* HgF2 (Fm-3m), electrons: HSE06 + spin-orbit coupling absolute Seebeck coefficient S(T = 600 K) at doping level N = 1e+18 cm⁻³ -447 μV K⁻¹, absolute Seebeck coefficient S(T = 600 K) at doping level N = 1e+19 cm⁻³ -254 μV K⁻¹, absolute Seebeck coefficient S(T = 600 K) at doping level N = 1e+20 cm⁻³ -93 μV K⁻¹